compound	symmetry	system	theory	remark	result	measured
Eu₃LiO₄	Pnma	-	r2SCAN meta-GGA	-	volume-specific absorption cross-section σ_abs/V of a small sphere in H₂O (400–700 nm) 6.9 μm²/μm³; volume-specific absorption cross-section σ_abs/V of a small sphere in H₂O (700–1350 nm) 3.7 μm²/μm³	-
CuGdO₃	R-3c	-	r2SCAN meta-GGA	-	percentage lattice strain Δa/a at 1% volume dilatation 0.29; percent c-axis strain at 1% volumetric strain 0.41	-
MgSnO3	R3c	-	r2SCAN meta-GGA	-	effective mass of holes in the a–b plane 3.0 m_e; hole effective mass along c 2.9 m_e	-
Zr2AlC MAX phase	P63/mmc	-	DFT (PBEsol)	-	volume 17 Å^3/atom	-
rhombohedral LaAlO₃ (0001) grown on hexagonal BeO (0001)B, fit 2	-	-	r²SCAN+rVV10	-	work of separation (WoS) 1.91 J m⁻²; closest atomic contact across the interface 1.54 angstrom; interfacial dipole -0.792 eV	-
4H-SiC	P63mc	Al on Si's site next to O on C's site	HSE06 hybrid DFT	-	pair binding energy (positive if bound) for p-type limit, EF = Ev 1.66 eV; pair binding energy (positive if bound) for EF = Ev + Eg/2 1.82 eV; pair binding energy (positive if bound) for n-type limit, EF = Ec 0.75 eV; pair binding energy (positive if bound) for neutral defects 3.48 eV	-
Au₂BaP₂	I4/mmm	-	PET-OMAD-S (machine-learned potential)	-	Voigt–Reuss–Hill shear modulus 28.18 GPa; Young's modulus (Voigt–Reuss–Hill average) 76.23 GPa; elastic stiffness constant C11 114.1 GPa; elastic stiffness constant C12 63.50 GPa; elastic stiffness constant C13 72.53 GPa; elastic stiffness constant C33 135.8 GPa	-
ordered MgS₀.₂₅Te₀.₇₅	R3m	-	HSEsol	-	average electron effective mass 0.24 m_e	-
Ir₃Cr	Pm-3m	-	r2SCAN meta-GGA	-	elastic constant C11 531 GPa; elastic constant C12 208 GPa; elastic constant C44 268 GPa	-
GaFeRu₂	Fm-3m	-	r2SCAN meta-GGA	-	⟨V_Bader⟩(Ru) 15.9 Å3; ⟨V_Bader⟩(Fe) 10.0 Å3; ⟨V_Bader⟩(Ga) 10.9 Å3	-
Ga₃Nb₂Hf₃	P6₃/mcm	-	r2SCAN meta-GGA	-	per-atom electron population of the occupied Ga(4p) states 2.4; centre of gravity of the occupied Ga 4p states with respect to the Fermi energy -2.26 eV	-
A15 Nb	-	spin polarization neglected	r2SCAN meta-GGA	-	volumetric mass density 8.34 g/cm^3; cohesive energy (E_coh) 6.33 eV atom⁻¹; electronic density of states at the Fermi level N(EF) 1.29 per eV per atom	Nb (Im-3m): cohesive energy 175.2 kcal/mol (298 K); Nb (bc cubic, Im-3m): density 8.57 g/cm³ (293 K)
Zr3Ni3Bi4	I-43d	-	r2SCAN meta-GGA	-	formation energy per atom -0.4 eV atom⁻¹	-
AuRbTe₂	P4/mbm	-	r²SCAN+rVV10 shifted to the HSE06 gap	-	calculated optical absorption onset relative to Eg 0.51 eV; absorption threshold for vertical transitions at α = 10 μm⁻¹ 1.90 eV; ideal solar conversion efficiency of a 0.5 micron thick PV cell without phonon-assisted absorption 18.3 %	-
Zn₄MgCa₂Si₃	P-4m2	-	r2SCAN meta-GGA	-	bulk modulus 70 GPa	-
Ta₂TiB₆	P6/mmm	-	r2SCAN meta-GGA	-	unsigned quadrupole coupling constant (QCC) of Ta 785 MHz; highest Ta NQR frequency 168 MHz; boron electric field gradient (Vzz) -0.09 ×10²¹ V/m²; ηQ(B) 0.58; unsigned quadrupole coupling constant (QCC) of B 0.092 MHz; highest B NQR frequency 0.049 MHz	-
Ba3SrTi4O12	I4mm	-	r2SCAN meta-GGA	-	magnetic moment per atom 0.0 Bohr magnetons per atom	-
Mo₅WNb₆	Immm	(001) surface plane, slab thickness = 20.3 Å	PET-MAD-S 1.6 (machine-learned potential)	-	surface formation energy 2.6 J m⁻²	-
GeIrTe	P21/c	holes	HSE06 + SOC	-	(S²σ/τ)_max at T = 300 K 18 ×10¹⁰ W/(m K² s); (S²σ/τ)_max at T = 600 K 50 ×10¹⁰ W/(m K² s); (S²σ/τ)_max at T = 900 K 79 ×10¹⁰ W/(m K² s)	-
LaOBr	P4/nmm	-	r2SCAN meta-GGA	-	effective longitudinal optical phonon frequency 40 meV	-
CoCr₃P₄O₁₆	Pm	-	r²SCAN+U	-	width of the fully spin-polarized energy window below the VBM 0.89 eV; conduction band edge splitting ΔEc between spin channels 2.83 eV	-
TiGa₂CoO₆	R3	-	HSE06 hybrid DFT	-	calculated smallest direct gap 3.80 eV	-
Ni0.5Co0.5TiO3	R-3	random alloy	HSE06 hybrid DFT	-	calculated band gap 3.7 eV	-
GeCu₂O₄	C2/c	under biaxial strain of -0.5% in the (110) plane	DFT (PBEsol)	doubtful: it relaxed to a cell whose proportions differ from the given one's by over 8%	volume 11 Å^3/atom	-